{"formula": "Au5SbS4", "sg": "Cmc21", "xc": "r²SCAN+rVV10", "net magnetization [μB/atom]": 0.0}
{"formula": "NaGdSe2", "sg": "R-3m", "case": "-2.4% equibiaxial strain in (0001)", "xc": "DFT (PBEsol)", "net magnetization [μB/atom]": 1.8}
{"formula": "Ti4ZnN2", "sg": "Cmcm", "xc": "r2SCAN meta-GGA", "net magnetization [μB/atom]": 0.0}
{"formula": "ZnSnSb2", "sg": "I-42d", "xc": "r2SCAN meta-GGA", "net magnetization [μB/atom]": 0.0}